Compound  Space group  Theory  ω_p [eV]  rms Fermi velocity ⟨v_F²⟩^(1/2) [×10⁵ m/s]  λ × ρ_0 [×10⁻¹⁶ Ω m²]  Smallest principal plasma frequency [eV]  Largest intraband plasma frequency [eV]  ρλ product along the best axis [×10⁻¹⁶ Ω m²]
La4CuTe3  Cmmm  r2SCAN+rVV10  2.13  3.08  36.3  1.69  2.62  25.7
CoNb2Se4S2  C2/m  r2SCAN+rVV10  1.96  5.28  70.7  0.12  3.35  24.5
LaPtAuCd2  I4mm  r²SCAN  4.68  6.16  14.5  4.54  4.75  13.8
Cu12Zn3Ge  P4/mmm  r²SCAN  7.39  9.35  8.70  7.00  7.58  8.31
HoPt  Pnma  r²SCAN  4.05  5.11  16.2  3.35  4.51  13.2
CaMnZr2N4  Cmcm  r²SCAN  1.02  2.03  106  0.73  1.35  72.9
ScMgRh4Al2  P4/mmm  r²SCAN  4.29  6.89  19.9  4.19  4.50  18.4
Ni12AlAs3  P4/mmm  r²SCAN  2.64  2.25  17.3  1.96  2.93  14.0
Sr2CoGaN  P4/mmm  r²SCAN  2.73  4.00  28.7  2.36  3.35  20.8
SrGdFe4C4  P4/mmm  r²SCAN  2.54  2.63  21.6  1.71  2.87  17.3
La2Mg4FeRh  Amm2  r²SCAN  2.07  2.59  32.4  1.26  2.90  17.2
Sc6Ru5Pt  Immm  r²SCAN  6.17  6.84  9.28  5.74  6.65  8.08
La6In5Bi  Immm  r²SCAN  3.19  4.16  22.2  2.84  3.44  20.0
Nb12In3Si  Pmmm  r²SCAN  3.00  2.13  13.2  2.81  3.12  12.3
Mg2RhSi2  C2/m  r²SCAN  4.01  6.17  20.1  2.96  5.28  12.7
AuAs4  P21/c  r²SCAN  2.97  5.30  31.7  2.58  3.27  25.6
Y2NiGe4  Amm2  r²SCAN  4.28  6.59  18.7  2.93  4.93  14.7
ZrAuSn2  P4/nmm  r²SCAN  4.14  5.66  17.1  3.63  4.37  15.5
YMnCo  Imma  r²SCAN  3.21  3.18  17.7  2.92  3.51  14.0
Ni2Se2BrCl  Pmm2  r2SCAN+rVV10  2.38  3.49  34.4  1.38  3.31  22.9
Ca3Au2Ga4  C2/m  r²SCAN  3.69  5.24  20.9  2.64  4.40  14.9
Zr3Nb  Cmcm  r²SCAN  3.23  2.81  14.4  2.95  3.41  13.1
Ni4CuGe  C2/m  r²SCAN  4.91  3.66  8.10  4.50  5.29  7.33
Sr2ScRh4As3  P-4m2  r²SCAN  2.72  3.83  27.2  2.64  2.87  25.8
CaIr3Ge2  P6/mmm  r²SCAN  5.93  7.75  11.9  3.19  9.23  5.32
Y4Fe4Co12B3C  P-6m2  r²SCAN  2.07  1.51  21.4  2.04  2.13  20.8
NiRhBO5  P-1  r2SCAN+U  1.28  1.54  50.1  0.78  1.65  32.0
Sr3Ag3Al8  Immm  r²SCAN  3.68  5.92  22.3  3.38  3.88  19.8
Ti2VGa  P4/mmm  r²SCAN  2.79  2.03  14.3  2.56  2.89  13.9
Ba2CuAsP  Cmc21  r2SCAN+rVV10  2.04  3.02  38.9  0.65  3.29  16.6
K2Tl2Te2Se  C2/m  r2SCAN+rVV10  0.73  4.17  461  0.21  1.19  191
Bi2Se  P-3m1  r2SCAN+rVV10  3.02  4.78  27.6  2.33  3.31  23.1